Calculated properties

Sc2Zn3In (Fmmm) was studied in r2SCAN, where its unit-cell volume equals 887.0 Å³ and its number of formula units Z equals 8.
intermetallic SrMg<sub>2</sub>Pt<sub>3</sub> (P6/mmm) was studied in r2SCAN, where its unit-cell volume equals 116.4 Å³, its number of formula units Z equals 1 and its volume per atom equals 19.40 Å³.
HfTaPd10 (C2/m) was studied in PBEsol, where its unit-cell volume (Z = 2) equals 360.9 Å³.
Within PBEsol, Dy1 K1 O2 (R-3m) is found to have a unit-cell volume (hexagonal axes, 12 atoms) of 189.3 Å³ and a volume per atom of 15.77 Å³.
Within r2SCAN, intermetallic Zr<sub>2</sub>Sn (I4/mcm) is found to have a unit-cell volume of 274.9 Å³ and a number of atoms in the cell of 12.
intermetallic CoPtCu (Imm2) was studied in PET-OMat-S (machine-learned potential), where its unit-cell volume (6 atoms) equals 77.80 Å³.
Within PBEsol, intermetallic Mg<sub>2</sub>IrCu<sub>3</sub> (R-3m) is found to have a unit-cell volume (hexagonal axes, Z = 3) of 258.1 Å³.
barium mercury fluoride (BaHgF<sub>4</sub>) (C2/m) was studied in r2SCAN, where its unit-cell volume (Z = 2) equals 207.4 Å³ and its volume per atom equals 17.28 Å³.
Bi<sub>2</sub>O<sub>4</sub>F (C2/c) was studied in r²SCAN+rVV10, where its unit-cell volume equals 401.8 Å³ and its number of formula units Z equals 4.
intermetallic Nb<sub>4</sub>VRu (P4/mmm) was studied in r2SCAN, where its unit-cell volume equals 98.84 Å³ and its number of formula units Z equals 1.
GaIn<sub>3</sub>N<sub>2</sub>Sb<sub>2</sub> (Cm) was studied in PBEsol, where its unit-cell volume (16 atoms) equals 351.5 Å³.
GeBi2Te4 (R3m) was studied in LDA, where its unit-cell volume (hexagonal axes) equals 645.4 Å³ and its number of atoms in the cell equals 21.
GeO<sub>2</sub> (germanium dioxide) (C222<sub>1</sub>) was studied in PBE, where its unit-cell volume equals 408.2 Å³, its number of formula units Z equals 8 and its volume per atom equals 17.01 Å³.
intermetallic HfCuNi (I4mm) was studied in PET-OMat-S (machine-learned potential), where its unit-cell volume equals 87.50 Å³ and its number of atoms in the cell equals 6.
AuAg<sub>7</sub>Ge<sub>2</sub>Sb (Cm) was studied in PBEsol, where its unit-cell volume equals 386.8 Å³ and its number of formula units Z equals 2.
Within PET-MAD-S 1.6 (machine-learned potential), Ge7SeTe6 (R3) is found to have a unit-cell volume (hexagonal axes, Z = 3) of 1151 Å³.
Within PBE, MoOsSe2Te2 (P2/m) is found to have a unit-cell volume of 133.3 Å³ and a number of atoms in the cell of 6.
Within r2SCAN, molybdenum cobalt silicide (Mo<sub>6</sub>Co<sub>5</sub>Si<sub>7</sub>) (Cmcm) is found to have a unit-cell volume of 871.9 Å³ and a number of formula units Z of 4.
CdB<sub>2</sub>CGe (Pmn2<sub>1</sub>) was studied in PET-OMat-S (machine-learned potential), where its unit-cell volume equals 141.8 Å³ and its number of formula units Z equals 2.
potassium silver vanadium selenide (K<sub>2</sub>AgVSe<sub>4</sub>) (Fddd) was studied in r²SCAN+rVV10, where its unit-cell volume (64 atoms) equals 1833 Å³.
Within PBEsol, intermetallic PdPt<sub>2</sub>Al<sub>6</sub> (P-3m1) is found to have a unit-cell volume (9 atoms) of 153.5 Å³.
cubic strontium zirconate (Pm-3m) was studied in r2SCAN, where its unit-cell volume equals 71.25 Å³, its number of formula units Z equals 1 and its volume per atom equals 14.25 Å³.
Within MACE-MPA-0 (machine-learned potential), ScKSeS (C2/m) is found to have a unit-cell volume of 398.9 Å³ and a number of atoms in the cell of 16.
Within r2SCAN, Pb<sub>2</sub>Be<sub>2</sub>AsP<sub>3</sub> (C2) is found to have a unit-cell volume of 344.0 Å³, a number of formula units Z of 2 and a volume per atom of 21.50 Å³.
B2 CoFe was studied in WC, where its unit-cell volume (2 atoms) equals 22.30 Å³.
Within r²SCAN+U, lithium copper vanadium fluoride (LiCuVF<sub>7</sub>) (P-1) is found to have a unit-cell volume (Z = 2) of 224.8 Å³ and a volume per atom of 11.24 Å³.
Within r2SCAN, niobium cobalt boride (NbCoB<sub>2</sub>) (Pnma) is found to have a unit-cell volume of 153.4 Å³ and a number of atoms in the cell of 16.
RhSbAs (P21/c) was studied in r2SCAN, where its unit-cell volume (Z = 4) equals 237.5 Å³.
Within MACE-MPA-0+D3(BJ) (machine-learned potential), rock-salt CsF (Fm-3m) is found to have a unit-cell volume (8 atoms) of 218.9 Å³ and a volume per atom of 27.37 Å³.
Within PET-OMat-S (machine-learned potential), intermetallic Co<sub>2</sub>Sn<sub>3</sub>Pb (Pn-3m) is found to have a unit-cell volume (Z = 2) of 247.2 Å³.
Within r²SCAN+U, RbCrF4 (Pbcm) is found to have a unit-cell volume (Z = 4) of 357.8 Å³.
Os (P63/mmc) was studied in r2SCAN, where its unit-cell volume equals 28.09 Å³, its number of atoms in the cell equals 2 and its volume per atom equals 14.04 Å³.